Simulation summary

| crystal | symmetry | case | method | remark | activation barrier E_a for dissociative adsorption of N2(g) calculated with the r2SCAN functional [eV] |
|---|---|---|---|---|---|
| Tm-Ru-Sn compound Tm2Ru2Sn | #15 | (11-1) facet | r²SCAN | on (11−1), with the saddle 0.79 eV below the gas | 0.00 |